Simulation summary

- EuGdV2O8 [I-4m2]: r2SCAN magnetic moment per formula unit 0.00 μB
- orthorhombic germanium selenide: rev-vdW-DF2 magnetic moment per formula unit 0.00 μB
- W5Co [Cmmm]: r2SCAN (remark: another spin order may be lower) magnetic moment per formula unit 2.15 μB
- Cu3MgS4 [P-4m2]: r2SCAN+rVV10 magnetic moment per formula unit 0.00 μB